Compound & Space group & Functional & Result \\
\hline
Nb12InSn3 & #47 & DFT-r2SCAN & states at the Fermi level per eV per atom of its element (Nb 4d) 1.60; states at the Fermi level per eV per atom of its element (In 5s) 0.037; states at the Fermi level per eV per atom of its element (In 5p) 0.54; states at the Fermi level per eV per atom of its element (Sn 5s) 0.036; states at the Fermi level per eV per atom of its element (Sn 5p) 0.37 \\
Ti4WRu5 & #123 & DFT-r2SCAN & states at the Fermi level per eV per atom of its element (Ti 3d) 0.31; states at the Fermi level per eV per atom of its element (W 5d) 1.08; states at the Fermi level per eV per atom of its element (Ru 4d) 0.28 \\
Sr3Ni2Cu2Sb4 & P-3m1 & r2SCAN+rVV10 & states at the Fermi level per eV per atom of its element (Sr 4d) 0.41; states at the Fermi level per eV per atom of its element (Ni 3d) 0.87; states at the Fermi level per eV per atom of its element (Cu 3d) 0.074; states at the Fermi level per eV per atom of its element (Sb 5s) 0.021; states at the Fermi level per eV per atom of its element (Sb 5p) 0.44 \\
Sr2AgIn7 & #115 & DFT-r2SCAN & states at the Fermi level per eV per atom of its element (Sr 4d) 0.25; states at the Fermi level per eV per atom of its element (Ag 4d) 0.044; states at the Fermi level per eV per atom of its element (In 5s) 0.041; states at the Fermi level per eV per atom of its element (In 5p) 0.22 \\
La3Pd3Pt & Imm2 & DFT-r2SCAN & states at the Fermi level per eV per atom of its element (La 5d) 0.82; states at the Fermi level per eV per atom of its element (La 4f) 0.072; states at the Fermi level per eV per atom of its element (Pd 4d) 0.13; states at the Fermi level per eV per atom of its element (Pt 5d) 0.18 \\
Mg15Al & #187 & DFT-r2SCAN & states at the Fermi level per eV per atom of its element (Al 3p) 0.52 \\
YbPd5Ga2 & #139 & DFT-r2SCAN & states at the Fermi level per eV per atom of its element (Yb 5d) 0.47; states at the Fermi level per eV per atom of its element (Yb 4f) 3.96; states at the Fermi level per eV per atom of its element (Pd 4d) 0.22; states at the Fermi level per eV per atom of its element (Ga 4s) 0.070; states at the Fermi level per eV per atom of its element (Ga 4p) 0.36 \\
TiAl2 & #65 & DFT-r2SCAN & states at the Fermi level per eV per atom of its element (Ti 3d) 0.79; states at the Fermi level per eV per atom of its element (Al 3p) 0.10 \\
HfZrTa2Sn2 & #107 & DFT-r2SCAN & states at the Fermi level per eV per atom of its element (Hf 5d) 0.55; states at the Fermi level per eV per atom of its element (Zr 4d) 0.66; states at the Fermi level per eV per atom of its element (Ta 5d) 0.53; states at the Fermi level per eV per atom of its element (Sn 5s) 0.004; states at the Fermi level per eV per atom of its element (Sn 5p) 0.11 \\
Ta3C2 & #164 & DFT-r2SCAN & states at the Fermi level per eV per atom of its element (Ta 5d) 0.66; states at the Fermi level per eV per atom of its element (C 2p) 0.15 \\
TbPtIn & P-62m & DFT-r2SCAN & states at the Fermi level per eV per atom of its element (Tb 5d) 1.04; states at the Fermi level per eV per atom of its element (Pt 5d) 0.25; states at the Fermi level per eV per atom of its element (In 5s) 0.030; states at the Fermi level per eV per atom of its element (In 5p) 0.87 \\
Sr3Mg2In3 & #71 & DFT-r2SCAN & states at the Fermi level per eV per atom of its element (Sr 4d) 0.42; states at the Fermi level per eV per atom of its element (In 5s) 0.038; states at the Fermi level per eV per atom of its element (In 5p) 0.53 \\
B2 CuZn & - & DFT-r2SCAN & states at the Fermi level per eV per atom of its element (Cu 3d) 0.067; states at the Fermi level per eV per atom of its element (Zn 3d) 0.006 \\
GaTi2S4 & #227 & DFT-r2SCAN & states at the Fermi level per eV per atom of its element (Ga 4s) 0.038; states at the Fermi level per eV per atom of its element (Ga 4p) 0.034; states at the Fermi level per eV per atom of its element (Ti 3d) 0.39; states at the Fermi level per eV per atom of its element (S 3p) 0.022 \\
B2 GdCu & - & DFT-r2SCAN & states at the Fermi level per eV per atom of its element (Gd 5d) 0.64; states at the Fermi level per eV per atom of its element (Gd 4f) 0.038; states at the Fermi level per eV per atom of its element (Cu 3d) 0.091 \\
Co2S3 & #148 & DFT-r2SCAN & states at the Fermi level per eV per atom of its element (Co 3d) 0.41; states at the Fermi level per eV per atom of its element (S 3p) 0.34 \\